First-principles data

## triclinic Cd₂SiGeP₃As [P1, no. 1]
r2SCAN meta-GGA results
theoretical smallest direct gap: 1.463 eV

## rhombohedral Na₂ZrSeO₆ [R3̄, no. 148], +2% biaxial strain in the (0001) plane, other dimensions held
HSE06+BSE results
binding energy of the lowest direct exciton: 0.498 eV
refractive index at 589 nm with excitons: 2.061

## trigonal SrNiCoF₆ (strontium nickel cobalt fluoride) [P3̄1c, no. 163]
HSE06 hybrid DFT results
theoretical least direct gap: 5.20 eV

## monoclinic HfZr₂Pd₄As₄ (hafnium zirconium palladium arsenide) [Pm, no. 6]
HSE06 + spin-orbit coupling results
undoped Seebeck coefficient (third, 300 K): -10 μV/K
undoped Seebeck coefficient (third, 600 K): -9 μV/K
undoped Seebeck coefficient (third, 900 K): -6 μV/K

## monoclinic Cd₃O₂S [Cc, no. 9], n-type carriers
HSE06 + spin-orbit coupling results
highest power factor over relaxation time (300 K): 1.5 ×10¹⁰ W/(m K² s)
highest power factor over relaxation time (600 K): 4.3 ×10¹⁰ W/(m K² s)
highest power factor over relaxation time (900 K): 7.7 ×10¹⁰ W/(m K² s)

## rhombohedral Zn₂InGa₃O₈ (zinc indium gallium oxide) [R3̄m, no. 166]
DFT (PBEsol) results
remark: doubtful: two programs disagree under PBEsol
hole mass (harmonic mean over directions): 1.885 m_e

## rhombohedral Ca₂In₂N (calcium indium nitride) [R3̄m, no. 166]
r2SCAN+rVV10 results
magnetic moment: 0.0 μB per atom

## Li4CrF6 [P21/c]
HSE06 hybrid DFT results
sizes of the largest moments within atomic spheres (Cr): 3.15 μB